Calculated properties

| Compound | Space group | Method | Remark | Result |
|---|---|---|---|---|
| Al2GeMn2Ru | P4/mmm | r²SCAN | - | cell volume V (6 atoms) 82.50 Å³ |
| ArH2Se4Ti | Pmn2_1 | r²SCAN+D4 | - | cell volume 357.4 Å³; number of formula units Z 2; volume per atom 22.34 Å³ |
| Ge3Ta5 | I4/mcm | GGA-PBE | - | unit cell volume (32 atoms) 537.3 Å³ |
| Co7Ti5 | P-3m1 | r²SCAN | - | unit-cell volume 154.1 Å³; number of formula units Z 1; volume per atom 12.84 Å³ |
| hexagonal chromium disilicide | - | GGA-PBE | - | unit-cell volume (Z = 3) 107.5 Å³ |
| BaO20Sr | P422 | PBE+D3(BJ) | - | conventional cell volume (22 atoms) 299.0 Å³ |
| FeIrNbNi | P2/m | SevenNet-l3i5 (machine-learned potential) | - | unit cell volume (Z = 1) 54.43 Å³ |
| Cu2Ni | P-3m1 | r²SCAN | - | unit-cell volume 33.12 Å³; number of formula units Z 1 |
| GaNaSe2 | P-3m1 | r²SCAN | - | cell volume (4 atoms) 85.97 Å³ |
| B6Hf2V | R-3m | PET-OMAD-S (machine-learned potential) | - | cell volume V (hexagonal axes, Z = 3) 246.0 Å³ |
| Ir2In5 | C2/c | r²SCAN | - | unit cell volume 578.4 Å³; number of atoms in the cell 28 |
| InLaPo2 | Amm2 | vdW-DF | - | volume of the unit cell 293.1 Å³; number of formula units Z 2 |
| Al2AsSb | R3m | PET-OMAD-S (machine-learned potential) | - | cell volume (hexagonal axes) 311.3 Å³; number of atoms in the cell 12; volume per atom 25.94 Å³ |
| GaO2Ta | Cmcm | r²SCAN | - | conventional cell volume 942.7 Å³; number of formula units Z 16 |
| CaYbAsBr | R3m | r²SCAN+rVV10 | - | volume of the conventional unit cell (hexagonal axes) 321.7 Å³; number of formula units Z 3 |
| Ta2AgPdAl2 | C2/m | EAM (force field) | doubtful: it relaxed to a cell whose proportions differ from the given one's by over 8% | unit cell volume 204.9 Å³; number of atoms in the cell 12 |
| BaAgGa | P4/nmm | HSEsol | - | conventional cell volume 169.7 Å³; number of atoms in the cell 6 |
| InSeCl (indium selenide chloride) | Pmmn | rev-vdW-DF2 | - | unit-cell volume 157.9 Å³; number of formula units Z 2 |
| Al3CuGa2O8 | Cm | GGA-PBEsol | - | unit-cell volume (Z = 2) 299.9 Å³ |
| Sc3S2 | R-3m | r²SCAN | - | volume of the unit cell (hexagonal axes, Z = 3) 295.2 Å³ |
| GaInSe2Te2Zn | C2 | DFT-LDA | - | unit-cell volume 385.0 Å³; number of atoms in the cell 14 |
| CrLiO4Tc | C222_1 | r²SCAN+U | - | cell volume (Z = 8) 584.1 Å³ |
| Ge2O8SiSn | Cmm2 | DFT-LDA | - | cell volume V 225.8 Å³; number of atoms in the cell 24 |
| CoMnO3 | R-3 | r²SCAN | - | unit cell volume (hexagonal axes) 284.1 Å³; number of atoms in the cell 30 |
| Mo3WTe8 | Imm2 | DFT-LDA | - | cell volume 586.9 Å³; number of formula units Z 2; volume per atom 24.45 Å³ |
| Ba2Cu2NpS5 | C2/m | r²SCAN | - | cell volume V (Z = 2) 467.2 Å³ |
| Zr4AgAl3 | I4/mmm | HSE | - | volume of the unit cell (Z = 2) 309.1 Å³; volume per atom 19.32 Å³ |
| Ca3Mg3Zn8 | Immm | r²SCAN | - | volume of the unit cell 562.0 Å³; number of atoms in the cell 28 |
| Al4BaS7 | C2/c | MACE-MPA-0 (machine-learned potential) | - | unit cell volume (48 atoms) 1226 Å³; volume per atom 25.54 Å³ |
| wurtzite GeSi | - | SevenNet-l3i5 (machine-learned potential) | - | volume of the conventional unit cell (4 atoms) 87.69 Å³ |
| Si4Ge3C | P-43m | DFT-LDA | - | cell volume 142.2 Å³; number of formula units Z 1; volume per atom 17.78 Å³ |
| Al3C8Nb12 | P6_3/mcm | r²SCAN | - | conventional cell volume 618.2 Å³; number of atoms in the cell 46 |